Calculated properties

Ni7 Rh3 in C2/m; PBEsol; minimum interatomic distance 2.494 Å